Calculated properties

When Ga vacancy in Ga5As3Se3 (space group Pmm2) (site 1a at 0 0 0, in the growth that favours it most) is calculated with r2SCAN+rVV10 with HSE06 band edges (remark: further charges may be stable), the energy of defect formation with the Fermi level at the gap centre is 1.78 eV.

We ran r2SCAN with HSE06 band edges on Cr at the Si position in monoclinic BaO₅Si₂ (8f (0.07, 0.11, 0.77), growth conditions giving the lowest defect formation energy) and found that its energy of defect formation with the Fermi level at the gap centre is 1.13 eV.